- C<sub>6</sub>H<sub>4</sub>Ag<sub>2</sub>N<sub>8</sub> (Pna2<sub>1</sub>): r²SCAN+rVV10 mean Bader effective charge Q<sub>B</sub> of Ag 0.65 e, mean Bader effective charge Q<sub>B</sub> of C 0.35 e, mean Bader effective charge Q<sub>B</sub> of N -0.47 e, mean Bader effective charge Q<sub>B</sub> of H 0.10 e